[HSE06] CaNiH3BP2O10 [C2/c]: calculated E_g = 6.32 eV
[HSE06] triclinic Ac6PdI10 [P-1]: calculated E_g = 0.36 eV